First-principles data

Y4Te3Se2S2 (C2/m), electrons; r2SCAN + spin-orbit coupling; Seebeck coefficient at 600 K (doping 1e+18 per cm³): -651 μV/K; Seebeck coefficient at 600 K (doping 1e+19 per cm³): -454 μV/K; Seebeck coefficient at 600 K (doping 1e+20 per cm³): -268 μV/K; Seebeck coefficient at 600 K (doping 1e+21 per cm³): -101 μV/K
TaSbO5 (C2/c), conduction-band electrons; r2SCAN + spin-orbit coupling; Seebeck coefficient at 600 K (doping 1e+18 per cm³): -609 μV/K; Seebeck coefficient at 600 K (doping 1e+19 per cm³): -412 μV/K; Seebeck coefficient at 600 K (doping 1e+20 per cm³): -224 μV/K; Seebeck coefficient at 600 K (doping 1e+21 per cm³): -89 μV/K
Ag2CrO4 (Fd-3m), conduction-band electrons; HSE06 + spin-orbit coupling; Seebeck coefficient at 600 K (doping 1e+18 per cm³): -815 μV/K; Seebeck coefficient at 600 K (doping 1e+19 per cm³): -617 μV/K; Seebeck coefficient at 600 K (doping 1e+20 per cm³): -419 μV/K; Seebeck coefficient at 600 K (doping 1e+21 per cm³): -225 μV/K
BaAl2Te4 (Cccm), holes; HSE06 + spin-orbit coupling; Seebeck coefficient at 600 K (doping 1e+18 per cm³): 616 μV/K; Seebeck coefficient at 600 K (doping 1e+19 per cm³): 418 μV/K; Seebeck coefficient at 600 K (doping 1e+20 per cm³): 231 μV/K; Seebeck coefficient at 600 K (doping 1e+21 per cm³): 81 μV/K
Ge(SeO3)2 (P21/c), p-type transport; r2SCAN + spin-orbit coupling (remark: The holes are so heavy that they may hop rather than move in bands, which the calculation assumes); Seebeck coefficient at 600 K (doping 1e+18 per cm³): 833 μV/K; Seebeck coefficient at 600 K (doping 1e+19 per cm³): 635 μV/K; Seebeck coefficient at 600 K (doping 1e+20 per cm³): 436 μV/K; Seebeck coefficient at 600 K (doping 1e+21 per cm³): 240 μV/K
ZnP (Pbca), holes; HSE06 + spin-orbit coupling; Seebeck coefficient at 600 K (doping 1e+18 per cm³): 544 μV/K; Seebeck coefficient at 600 K (doping 1e+19 per cm³): 346 μV/K; Seebeck coefficient at 600 K (doping 1e+20 per cm³): 160 μV/K; Seebeck coefficient at 600 K (doping 1e+21 per cm³): 45 μV/K
LiSr2ReO6 (I4/m), holes; HSE06 + spin-orbit coupling; Seebeck coefficient at 600 K (doping 1e+18 per cm³): 834 μV/K; Seebeck coefficient at 600 K (doping 1e+19 per cm³): 636 μV/K; Seebeck coefficient at 600 K (doping 1e+20 per cm³): 438 μV/K; Seebeck coefficient at 600 K (doping 1e+21 per cm³): 240 μV/K
Sc4Ti3O12 (P1), conduction-band electrons; HSE06 + spin-orbit coupling; Seebeck coefficient at 600 K (doping 1e+18 per cm³): -754 μV/K; Seebeck coefficient at 600 K (doping 1e+19 per cm³): -555 μV/K; Seebeck coefficient at 600 K (doping 1e+20 per cm³): -358 μV/K; Seebeck coefficient at 600 K (doping 1e+21 per cm³): -169 μV/K
HfZr2Se6 (P-3m1), p-type transport; r2SCAN + spin-orbit coupling (remark: The undoped crystal's own electrons and holes change the coefficient by 10 μV/K or more up to 10¹⁸ per cm³ at 600 K and up to 10¹⁹ at 900 K, and the second set's often at heavier doping and lower temperature too. Those values hang on the gap, and on giving electrons and holes the same relaxation time. r2SCAN usually makes a gap too narrow. HSE06 gives these bands a gap of 0.82 eV); Seebeck coefficient at 600 K (doping 1e+18 per cm³): 284 μV/K; Seebeck coefficient at 600 K (doping 1e+19 per cm³): 382 μV/K; Seebeck coefficient at 600 K (doping 1e+20 per cm³): 203 μV/K
tetragonal Ru2Si3, conduction-band electrons; r2SCAN + spin-orbit coupling (remark: The undoped crystal's own electrons and holes change the coefficient by 10 μV/K or more up to 10¹⁸ per cm³ at 600 K and up to 10¹⁹ at 900 K, and the second set's often at heavier doping and lower temperature too. Those values, of which some even have their sign reversed, hang on the gap, and on giving electrons and holes the same relaxation time. HSE06 gives these bands a gap of 0.87 eV); Seebeck coefficient at 600 K (doping 1e+18 per cm³): -272 μV/K; Seebeck coefficient at 600 K (doping 1e+19 per cm³): -462 μV/K; Seebeck coefficient at 600 K (doping 1e+20 per cm³): -277 μV/K; Seebeck coefficient at 600 K (doping 1e+21 per cm³): -114 μV/K
BaPtGe (P213), p-type transport; r2SCAN + spin-orbit coupling (remark: The undoped crystal's own electrons and holes change the coefficient by 10 μV/K or more up to 10²¹ per cm³ at 300 K, up to 10²¹ at 600 K and up to 10²¹ at 900 K, and the second set's often at heavier doping and lower temperature too. Those values hang on the overlap, and on giving electrons and holes the same relaxation time. HSE06 gives these bands no gap); Seebeck coefficient at 600 K (doping 1e+18 per cm³): 11 μV/K; Seebeck coefficient at 600 K (doping 1e+19 per cm³): 11 μV/K; Seebeck coefficient at 600 K (doping 1e+20 per cm³): 11 μV/K; Seebeck coefficient at 600 K (doping 1e+21 per cm³): 12 μV/K
sibirskite (CaBO2(OH)), p-type transport; r2SCAN + spin-orbit coupling; Seebeck coefficient at 600 K (doping 1e+18 per cm³): 798 μV/K; Seebeck coefficient at 600 K (doping 1e+19 per cm³): 600 μV/K; Seebeck coefficient at 600 K (doping 1e+20 per cm³): 402 μV/K; Seebeck coefficient at 600 K (doping 1e+21 per cm³): 206 μV/K
Sr2ZnGe2OS6 (P-421m), p-type transport; HSE06 + spin-orbit coupling; Seebeck coefficient at 600 K (doping 1e+18 per cm³): 760 μV/K; Seebeck coefficient at 600 K (doping 1e+19 per cm³): 561 μV/K; Seebeck coefficient at 600 K (doping 1e+20 per cm³): 363 μV/K; Seebeck coefficient at 600 K (doping 1e+21 per cm³): 168 μV/K
AuI (P42/ncm), conduction-band electrons; r2SCAN + spin-orbit coupling; Seebeck coefficient at 600 K (doping 1e+18 per cm³): -674 μV/K; Seebeck coefficient at 600 K (doping 1e+19 per cm³): -476 μV/K; Seebeck coefficient at 600 K (doping 1e+20 per cm³): -284 μV/K; Seebeck coefficient at 600 K (doping 1e+21 per cm³): -117 μV/K
Ca3Ga2Ge4O14 (C2), holes; HSE06 + spin-orbit coupling (remark: The holes are so heavy that they may hop rather than move in bands, which the calculation assumes); Seebeck coefficient at 600 K (doping 1e+18 per cm³): 773 μV/K; Seebeck coefficient at 600 K (doping 1e+19 per cm³): 575 μV/K; Seebeck coefficient at 600 K (doping 1e+20 per cm³): 376 μV/K; Seebeck coefficient at 600 K (doping 1e+21 per cm³): 171 μV/K
BaO2 (Cmce), p-type transport; HSE06 + spin-orbit coupling (remark: The holes are so heavy that they may hop rather than move in bands, which the calculation assumes); Seebeck coefficient at 600 K (doping 1e+18 per cm³): 768 μV/K; Seebeck coefficient at 600 K (doping 1e+19 per cm³): 570 μV/K; Seebeck coefficient at 600 K (doping 1e+20 per cm³): 371 μV/K; Seebeck coefficient at 600 K (doping 1e+21 per cm³): 173 μV/K